First-principles data

[DFT (PBEsol)] CoCu4In (space group F-43m), +0.8% biaxial strain in the (001) plane: magnetic moment = 0.2 μB/atom
[r2SCAN+D4] perovskite BiInO3 (space group Pna21), +2.4% biaxial strain in the (001) plane: lowest zone-center optical phonon frequency (negative if imaginary) = 64.23 cm^-1, direction-averaged optical dielectric constant = 5.545, orientationally averaged refractive index in the long-wavelength limit = 2.355
[MN15-L] MnNiO2 (space group Cmmm), at 4 GPa (remark: doubtful): electronic DOS in a window of about ±0.2 eV centered on the Fermi energy = 0.412 states/eV per atom, spin polarization near the Fermi level = -36.43 %, highest spin magnetic moment among all atomic sites = 4.507 Bohr magnetons
[r2SCAN meta-GGA] In2O(AsO4) (space group P-1): bulk-to-shear modulus ratio = 1.96, v_l = 5.04 km/s, shear wave velocity = 2.78 km/s, Debye velocity = 3.09 km/s, T_Debye = 389 K, κ_ph,min = 1.1 W/(m·K)
[r2SCAN+U] Sr2Ni(SeO3)3 (space group P-1): specific heat at constant volume at 298 K = 0.475 kJ/(kg K)
[DFT (PBEsol)] FeCo (space group Amm2) (remark: doubtful): magnetic moment = 0.2 μB/atom [measured: FeCo (ordered CsCl type, Pm-3m): saturation moment per atom 2.5 μB (298 K, atomically ordered, approximate value)]
[r2SCAN meta-GGA] NaAl(CO3)(OH)2 (space group Imma): ΔE_hull = 0.0 meV/atom, E_coh = 5.09 eV per atom, mass per unit volume = 2.45 g/cm3 [measured: density 2.436 g/cm³ (dawsonite, single crystal, measured density)]
[r2SCAN meta-GGA] stannite Cu2ZnSiS4 (space group I-42m) (remark: signs depend on the cell's orientation): purely electronic Pockels coefficient r41 = 0.13 pm/V, purely electronic Pockels coefficient r63 = 0.13 pm/V
[r2SCAN meta-GGA] La2CoGa7 (space group P-4m2): per-atom electron population of the occupied Ga(4s) states = 1.0, E_F-referenced center of mass of the occupied Ga 4s partial DOS = -7.14 eV, per-atom electron population of the occupied Ga(4p) states = 2.1, E_F-referenced center of mass of the occupied Ga 4p partial DOS = -3.65 eV
[r2SCAN meta-GGA] FeCoRhIr (space group Pmmm): G-modulus = 99.6 GPa, E = 262 GPa, ν = 0.31, mass per unit volume = 13.1 g/cm3, hydrostatic bulk modulus = 231 GPa, universal anisotropy = 2.3
[r2SCAN meta-GGA] crystalline NbRu on an a-ZrO2 substrate, interfacial oxygen 7 nm⁻² (remark: a learned potential made the glass; this method failed its lab check): effective work function of the metal on the dielectric = 4.316 eV
[r2SCAN meta-GGA] Ba3ZrTi2O9 (space group Pmm2), +1% biaxial strain in the (010) plane: longest O–X distance (X = first-shell neighbor) = 2.126 Å, out-of-plane strain ε_⊥ for the (010) orientation = -0.627 %
[r2SCAN meta-GGA] Ca2MgAg4Ga3 (space group P-4m2): σ_abs/V for a small spherical nanoparticle in water at λ = 400–700 nm = 32 μm²/μm³, σ_abs/V for a small spherical nanoparticle in water at λ = 700–1350 nm = 3.2 μm²/μm³
[HSE06 hybrid DFT] K2PbUO6 (space group Fm-3m): computed E_g^dir = 3.12 eV, computed E_g (with SOC) = 2.80 eV, computed lowest direct bandgap including spin-orbit interaction = 2.80 eV
[r2SCAN+rVV10] Bi2S3 (space group C2/m): lowest zone-center optical phonon frequency (negative if imaginary) = 41.28 cm^-1
[r2SCAN meta-GGA] Sr2Pd3Ge (space group R-3m): real part of the relative permittivity at 633 nm = -5.8, Im(ε) at 633 nm = 14